crystal & symmetry & functional & result & experiment \\
\hline
NaCuPaSe3 & Cmcm & r2SCAN shifted to the HSE06 gap & refractive index in the long-wavelength limit 2.44; ε$_∞$ 5.95; RI at 589 nm 2.64; birefringence Δn at long wavelengths 0.208; birefringence Δn at 589 nm 0.323; direct absorption onset at α = 1 μm⁻¹ 2.30 eV & - \\
CdIn2SnBr6 & P4mm & r2SCAN+rVV10 shifted to the HSE06 gap & refractive index in the long-wavelength limit 2.23; ε$_∞$ 4.99; RI at 589 nm 2.47; birefringence Δn at long wavelengths 0.021; birefringence Δn at 589 nm 0.119; direct absorption onset at α = 1 μm⁻¹ 2.58 eV & - \\
orthorhombic ClF$_3$KSb & Pbca, no. 61 & r2SCAN shifted to the HSE06 gap & refractive index in the long-wavelength limit 1.69; ε$_∞$ 2.86; RI at 589 nm 1.72; birefringence Δn at long wavelengths 0.047; birefringence Δn at 589 nm 0.055; Abbe number 30 & - \\
orthorhombic K$_2$O$_4$Se & Fddd, no. 70 & r2SCAN shifted to the HSE06 gap & refractive index in the long-wavelength limit 1.56; ε$_∞$ 2.42; RI at 589 nm 1.57; birefringence Δn at long wavelengths 0.013; birefringence Δn at 589 nm 0.014; Abbe number 59 & K2O4Se (Pnma): refractive index 1.5446 (at 589 nm, greatest principal value) \\
monoclinic As$_2$FeO$_6$Sr$_2$ & C2/m, no. 12 & r2SCAN+U shifted to the HSE06 gap & refractive index in the long-wavelength limit 2.01; ε$_∞$ 4.06; RI at 589 nm 2.08; birefringence Δn at long wavelengths 0.125; birefringence Δn at 589 nm 0.139; Abbe number 22 & - \\
cubic HfO$_7$P$_2$ & Pa$\bar{3}$, no. 205 & r2SCAN shifted to the HSE06 gap & refractive index in the long-wavelength limit 1.60; ε$_∞$ 2.55; RI at 589 nm 1.61; Abbe number 59; direct absorption onset at α = 1 μm⁻¹ 7.49 eV; computed absorption threshold measured from the band-gap energy 0.24 eV & - \\
monoclinic C$_8$H$_{15}$Cl$_3$HgN$_2$ & Cc, no. 9 & r2SCAN+rVV10 shifted to the HSE06 gap & refractive index in the long-wavelength limit 1.71; ε$_∞$ 2.93; RI at 589 nm 1.74; birefringence Δn at long wavelengths 0.092; birefringence Δn at 589 nm 0.099; Abbe number 31 & - \\
triclinic HNaSe$_2$ & P1, no. 1 & r2SCAN shifted to the HSE06 gap & refractive index in the long-wavelength limit 2.31; ε$_∞$ 5.32; RI at 589 nm 3.11; birefringence Δn at long wavelengths 0.682; birefringence Δn at 589 nm 2.197; direct absorption onset at α = 1 μm⁻¹ 2.12 eV & - \\
monoclinic Bi$_4$Br$_2$O$_5$ & P2$_1$, no. 4 & r2SCAN shifted to the HSE06 gap & refractive index in the long-wavelength limit 2.27; ε$_∞$ 5.15; RI at 589 nm 2.36; birefringence Δn at long wavelengths 0.064; birefringence Δn at 589 nm 0.074; Abbe number 19 & - \\
monoclinic BiNa$_3$Te$_6$Tm$_2$ & C2/m, no. 12 & r2SCAN+rVV10 shifted to the HSE06 gap & refractive index in the long-wavelength limit 2.85; ε$_∞$ 8.12; RI at 589 nm 3.26; birefringence Δn at long wavelengths 0.208; birefringence Δn at 589 nm 0.347; Abbe number 4.9 & - \\
C8H5NO5 & P21/c & r2SCAN+rVV10 shifted to the HSE06 gap & refractive index in the long-wavelength limit 1.89; ε$_∞$ 3.59; RI at 589 nm 2.02; birefringence Δn at long wavelengths 0.565; birefringence Δn at 589 nm 0.750; Abbe number 7.2 & - \\
cubic I$_6$Rb$_2$SnV & Fm$\bar{3}$m, no. 225 & r2SCAN+U+rVV10 shifted to the HSE06 gap & refractive index in the long-wavelength limit 2.16; ε$_∞$ 4.67; RI at 589 nm 2.32; Abbe number 8.3; direct absorption onset at α = 1 μm⁻¹ 3.14 eV; computed absorption threshold measured from the band-gap energy 0.15 eV & - \\
Na5Fe3F14 & P4/mnc & r2SCAN+U shifted to the HSE06 gap & refractive index in the long-wavelength limit 1.46; ε$_∞$ 2.14; RI at 589 nm 1.48; birefringence Δn at long wavelengths 0.011; birefringence Δn at 589 nm 0.012; Abbe number 43 & - \\
orthorhombic AsSe$_6$Y$_3$ & Cmc2$_1$, no. 36 & r2SCAN+rVV10 shifted to the HSE06 gap & refractive index in the long-wavelength limit 2.95; ε$_∞$ 8.73; RI at 589 nm 3.69; birefringence Δn at long wavelengths 0.305; birefringence Δn at 589 nm 0.770; direct absorption onset at α = 1 μm⁻¹ 1.81 eV & - \\
monoclinic CoNaO$_3$Rb & C2/c, no. 15 & r2SCAN+U shifted to the HSE06 gap & refractive index in the long-wavelength limit 2.10; ε$_∞$ 4.43; RI at 589 nm 2.45; birefringence Δn at long wavelengths 0.377; birefringence Δn at 589 nm 0.453; direct absorption onset at α = 1 μm⁻¹ 2.18 eV & - \\
tetragonal BeMgTe$_2$ & P$\bar{4}$m2, no. 115 & r2SCAN shifted to the HSE06 gap + SOC & refractive index in the long-wavelength limit 2.45; ε$_∞$ 5.98; RI at 589 nm 2.60; birefringence Δn at long wavelengths 0.013; birefringence Δn at 589 nm 0.014; direct absorption onset at α = 1 μm⁻¹ 3.13 eV & - \\